First-principles data

RaAl(BO3)F2 (P-62c) was studied in r2SCAN, where its Bader partial charge averaged over Ra sites equals 1.75 e, its Bader partial charge averaged over Al sites equals 2.60 e, its Bader partial charge averaged over B sites equals 2.42 e, its Bader partial charge averaged over O sites equals -1.66 e and its Bader partial charge averaged over F sites equals -0.90 e.

Cu2PdZn6 (No. 189) was studied in r2SCAN, where its Bader partial charge averaged over Pd sites equals -0.63 e, its Bader partial charge averaged over Cu sites equals -0.24 e and its Bader partial charge averaged over Zn sites equals 0.18 e.

Within r²SCAN+rVV10, C12H14N4O6Zn (P-1) is found to have a Bader partial charge averaged over Zn sites of 1.39 e, a Bader partial charge averaged over C sites of 0.67 e, a Bader partial charge averaged over O sites of -1.27 e, a Bader partial charge averaged over N sites of -1.29 e and a Bader partial charge averaged over H sites of 0.24 e.

Within r2SCAN, Ta3Co3C (Fd-3m) is found to have a Bader partial charge averaged over Ta sites of 1.23 e, a Bader partial charge averaged over Co sites of -0.53 e and a Bader partial charge averaged over C sites of -2.12 e.